First-principles data

crystal  space group  functional  vibrational entropy S_vib at T = 50 K [J/(mol K)]  vibrational entropy S_vib at T = 100 K [J/(mol K)]  vibrational entropy S_vib at T = 200 K [J/(mol K)]  vibrational entropy S_vib at T = 298 K [J/(mol K)]  vibrational entropy S_vib at T = 600 K [J/(mol K)]  vibrational entropy S_vib at T = 1000 K [J/(mol K)]
Ag6AlF12  R-3  DFT (r2SCAN)  89  228  454  616  927  1165